r2SCAN+rVV10 predicts that monoclinic IrSbS4 (C2/m, monoclinic) (at 300 K) has a lattice thermal conductivity within one 100 nm grain (a) of 4.9 W/(m K), a lattice thermal conductivity within one 100 nm grain (b) of 21 W/(m K) and a lattice thermal conductivity within one 100 nm grain (c) of 20 W/(m K).

r2SCAN+rVV10 gives monoclinic ZrSeS2 (P21/m, monoclinic) (at 300 K) a lattice thermal conductivity within one 100 nm grain (a) of 5.4 W/(m K), a lattice thermal conductivity within one 100 nm grain (b) of 13 W/(m K) and a lattice thermal conductivity within one 100 nm grain (c) of 0.76 W/(m K).